## Pb₃Si₃N₈ in P-6, (0001) biaxial strain, ε_∥ = +1.6%, ε_⊥ = 0
WC results
remark: doubtful: the gap is so narrow that the bands may be crossed or inverted
calculated band gap: 0.09 eV

## titanium tantalum niobium carbide (Ti₂TaNbC₄) in Pmm2
r2SCAN results
calculated band gap: 0.00 eV

## rubidium cobalt selenide (Rb₂Co₃Se₄) in Fmmm
HSE06 results
calculated band gap: 2.01 eV

## cesium ruthenium oxide (Cs₂RuO₄) in Pnma
HSE06 results
calculated band gap: 2.68 eV